Calculated properties

* triclinic intermetallic Ba2Sr8Pd (P-1): r2SCAN meta-GGA elastic tensor component C45 3.8 GPa, elastic tensor component C46 -0.1 GPa, elastic tensor component C56 0.0 GPa
* tetragonal lanthanum vanadium oxide LaVO4 (I4_1/a): r2SCAN meta-GGA magnetic moment per atom 0.00 Bohr magnetons per atom
* tetragonal intermetallic NiAg2Zn3 (P4/mmm): r2SCAN meta-GGA (remark: doubtful) unscreened plasma energy averaged over polarisation directions 7.794 eV, ωp (basal plane) 7.871 eV
* RbTl2AuO2 (Pnnm): HSE06 hybrid DFT calculated band-gap energy 1.21 eV
* orthorhombic potassium thulium copper selenide KTm2Cu3Se5 (Cmcm): r2SCAN meta-GGA E_f -1.31 eV per atom
* rhombohedral Sn3RhCo3Ge3Te6 (R3): phonons at Γ and the response to a field (r2SCAN) static dielectric constant εs (AMSET input) 30.3, ħω_po 24 meV
* orthorhombic cesium zirconium selenide Cs2ZrSe3 (Cmcm), electrons in the conduction band: HSE06 with spin–orbit coupling peak τ-scaled power factor σS²/τ at 300 K 15 ×10¹⁰ W/(m K² s), peak τ-scaled power factor σS²/τ at 600 K 25 ×10¹⁰ W/(m K² s), peak τ-scaled power factor σS²/τ at 900 K 30 ×10¹⁰ W/(m K² s)
* trigonal In2Mg2SeS4 (P-3m1): r2SCAN+rVV10 pressure derivative of the band gap 52.5 meV/GPa, calculated bandgap volume deformation potential αV -2.15 eV, calculated logarithmic volume derivative of the minimum direct bandgap -2.15 eV, bulk modulus 40.9 GPa
* triclinic HfNa2Si2O7 (P-1), missing sodium atom (v_Na), most favourable growth environment for this defect, position 2i, (x, y, z) = (0.24, 0.39, 0.11): r2SCAN with HSE06 band edges (remark: further charges may be stable) formation energy (EF = Eg/2) -0.30 eV
* MgZr(BO3)2 (R-3): HSE06 hybrid DFT calculated smallest direct gap 6.16 eV
* hexagonal intermetallic BaMg6Ga4 (P-6m2): r2SCAN meta-GGA (remark: metallic, and in good metals electrons carry most of the heat) bulk/shear modulus ratio 1.38, longitudinal elastic wave velocity (vl) 4.87 km s⁻¹, transverse sound velocity 2.96 km s⁻¹, mean sound speed 3.27 km s⁻¹, Debye temperature θD 346 K, minimal lattice thermal conductivity (k_min) 0.76 W/m-K
* tetragonal NaH2N (P-42_1m), -0.5% biaxial strain parallel to (001): rVV10 lowest optical-branch frequency at the BZ center (negative for an imaginary mode) 137.3 cm⁻¹